half-Heusler TiNiSn (space group F-43m) by HSE06 → smallest HSE06 direct gap between the first and second conduction bands near the band edge (up to 5 eV) 0.98 eV
tetragonal Zn$_4$SeS$_3$ (space group I$\bar{4}$2m) by HSE06 → smallest HSE06 direct gap between the first and second conduction bands near the band edge (up to 5 eV) 1.06 eV